tetragonal C2 Fe2 Th1 [I4/mmm] by r²SCAN => average volume per atom 11.9 Å3/atom